compound & space group & case & functional & remark & result & experimental value \\
\hline
ordered Hf$_{0.8}$Ti$_{0.2}$Rh & #123 & - & r²SCAN & - & N(E$_{F}$) including spin-orbit coupling 0.88 per eV per atom; cohesive energy per atom with spin-orbit coupling (SOC) 6.36 eV/atom & - \\
La$_{3}$TcO$_{9}$B & #173 & - & HSE06 & - & calculated smallest direct gap 2.55 eV & - \\
AlTiPt$_{2}$ & #47 & - & r²SCAN & - & single-crystal elastic constant C44 101 GPa; single-crystal elastic constant C55 114 GPa; single-crystal elastic constant C66 82.0 GPa & - \\
cubic ZrOS (110)/cubic Si (100), coincidence cell 2 & - & - & r2SCAN+rVV10 with HSE06 band edges & - & valence-band offset (ZrOS minus Si) -2.23 eV; conduction-band offset (ZrOS minus Si) 0.133 eV & - \\
Ti6AgAu & Pm-3 & - & PBEsol+DMFT & - & largest local d moment surviving at long times in the paramagnet 0.229 μB; largest instantaneous d-electron local moment 1.677 μB; quasiparticle mass renormalization 1.253 & - \\
Nb6VPd & I4/mmm & - & r²SCAN & - & log-log slope of magnetic moment versus volume 7.93; bulk modulus 171 GPa & - \\
ZnHgSeS & #9 & uniaxial strain ∥ [010]: +2.4%, transverse dimensions constant & r²SCAN & without LO-TO splitting & highest-frequency Γ mode without LO–TO splitting 293 cm-1 & - \\
ZrSr$_{2}$Se$_{4}$ & #55 & - & r2SCAN+rVV10 & - & calculated smallest direct gap 1.19 eV & - \\
CaRb$_{4}$Cl$_{6}$ & #167 & - & r2SCAN+rVV10 & - & Bader volume averaged over Rb sites 27.9 Å³; Bader volume averaged over Ca sites 12.8 Å³; Bader volume averaged over Cl sites 35.5 Å³ & - \\
Ge$_{2}$Te$_{3}$ & #162 & - & r2SCAN+rVV10 & - & u$_{rms}$,∥c(Ge, 298 K) 0.156 Å; 298 K rms displacement ⟨u_⊥c²⟩^(1/2) of germanium atoms 0.113 Å; u$_{rms}$,∥c(Te, 298 K) 0.136 Å; 298 K rms displacement ⟨u_⊥c²⟩^(1/2) of tellurium atoms 0.118 Å & - \\
Rh3Ge & I4/mcm & - & r²SCAN & - & unscreened plasma frequency 2.83 eV; square root of the mean-square Fermi velocity 2.26 ×10⁵ m/s; resistivity–mean free path product (ρλ) 16.0 ×10⁻¹⁶ Ω m²; minimum plasma frequency 2.81 eV; Drude plasma energy (maximum over directions) 2.84 eV; figure of merit ρλ along the optimal transport axis 15.6 ×10⁻¹⁶ Ω m² & - \\
Ti$_{3}$Y & #63 & - & PBEsol & - & ΔE$_{f}$ 0.21 eV/atom & - \\
ScCoIrSi2 & I-4m2 & - & r²SCAN & - & λ at the reflectance dip 550 nm; reflectance R(λ$_{dip}$) 40 % & - \\
AuPaBr6 & P-1 & - & r2SCAN+rVV10 & - & a-axis electron effective mass 22 mₑ & - \\
MgCu$_{2}$SbSe$_{4}$ & #121 & - & r2SCAN+rVV10 & - & occupied Se 4p band centre relative to E$_{F}$ -3.70 eV & - \\
Au$_{2}$BaGe$_{2}$ & #139 & - & r²SCAN & - & Ge NQCC (absolute value) 25.4 MHz; position of the highest-frequency peak in the germanium NQR spectrum 4.23 MHz & - \\
FeNiAs4 & P2/m & - & r²SCAN & - & single-crystal elastic constant C44 72.3 GPa; single-crystal elastic constant C55 133 GPa; single-crystal elastic constant C66 124 GPa; single-crystal elastic constant C15 -0.3 GPa; single-crystal elastic constant C25 7.4 GPa; single-crystal elastic constant C35 -2.1 GPa & - \\
NaHSO4 & P21/c & - & r²SCAN & - & E_above_hull 0.0 meV atom⁻¹; crystal binding energy relative to isolated atoms 4.15 eV/atom; calculated density 2.42 g/cm^3 & NaHSO4 (P-1): cohesive energy 651.4 kcal/mol (standard atomization enthalpy); NaHSO4 (triclinic, P-1): density 2.435 g/cm³ \\
RuCoCaB$_{2}$ & #119 & - & r²SCAN & - & number of electrons in occupied 3d states per Co atom 7.9; occupied Co 3d band centre relative to E$_{F}$ -1.82 eV; number of electrons in occupied 4d states per Ru atom 7.4; occupied Ru 4d band centre relative to E$_{F}$ -3.29 eV; number of electrons in occupied 2p states per B atom 2.5; occupied B 2p band centre relative to E$_{F}$ -3.39 eV & - \\
Be$_{3}$ZnCdS$_{5}$ & #4 & - & HSEsol & - & ΔE$_{f}$ -1.05 eV/atom & - \\
ZrSi2O6 & C2/c & Al on Zr's site & r2SCAN with HSE06 band edges & - & acceptor ionization energy (0/-) 1.53 eV; (0/-) thermodynamic transition level below the conduction band edge 5.26 eV & - \\
HfCuIn & Immm & - & PET-OMAD-S (machine-learned potential) & - & min. optical phonon freq. at Γ (imag. as negative) 19.36 cm-1 & - \\
Ba2AgZn2 & C2/m & - & r²SCAN & - & bulk resistivity times mean free path along the axis where the product is largest 33.7 ×10⁻¹⁶ Ω m² & - \\
ZnAu$_{4}$Pd$_{3}$ & #12 & - & r²SCAN & - & ε$_{2}$^inter(3 eV) 8.9; ε$_{2}$^inter(5 eV) 5.3 & - \\
C$_{13}$H$_{18}$N$_{2}$O & #4 & - & r2SCAN+rVV10 & - & conduction-band density-of-states effective mass 7.7 mₑ; CB effective density of states at 300 K 5.3e+20 cm^-3; gap to the next-higher conduction band 0.01 eV; hole effective mass m$_{h}$* 11 mₑ; hole DOS effective mass 12 mₑ; N$_{V}$ (300 K) 1.1e+21 cm^-3 & - \\
Tl$_{2}$Cu(SeO$_{4}$)$_{2}$·6H$_{2}$O & #14 & - & r²SCAN & - & bulk modulus K 26 GPa & - \\
Pd$_{2}$SrBa$_{2}$ & #127 & - & r²SCAN & - & principal EFG component V$_{zz}$ at the Ba site 7.53 ×10²¹ V/m²; asymmetry parameter η of the Ba EFG tensor 0.77; Ba NQCC (absolute value) 43.0 MHz; position of the highest-frequency peak in the barium NQR spectrum 23.5 MHz; principal EFG component V$_{zz}$ at the Sr site 3.22 ×10²¹ V/m²; asymmetry parameter η of the Sr EFG tensor 0.00 & - \\
NiMgLa$_{2}$O$_{6}$ & #148 & N$_{O}$ defect & r2SCAN with HSE06 band edges & - & acceptor ionization energy (0/-) 1.93 eV; (0/-) thermodynamic transition level below the conduction band edge 0.74 eV & - \\
TlRbCl$_{2}$F$_{2}$ & #63 & - & r2SCAN+rVV10 & - & ΔE(VB1–VB2) 0.00 eV & - \\
AuP$_{2}$O$_{6}$ & #15 & - & r²SCAN & - & average partial charge on gold by Bader partitioning 1.12 e; average partial charge on phosphorus by Bader partitioning 3.87 e; average partial charge on oxygen by Bader partitioning -1.48 e & - \\
Be$_{4}$HgSe$_{5}$ & #4 & - & r2SCAN+rVV10 & - & calculated density 5.54 g/cm^3; energy above the convex hull of competing phases 33 meV atom⁻¹; crystal binding energy relative to isolated atoms 3.75 eV/atom & - \\
Ba2HfSe4 & I4/mmm & - & r2SCAN+rVV10 & - & E_above_hull 40 meV atom⁻¹; crystal binding energy relative to isolated atoms 5.18 eV/atom; calculated density 5.93 g/cm^3; ΔE$_{f}$ with SOC -2.041 eV/atom & - \\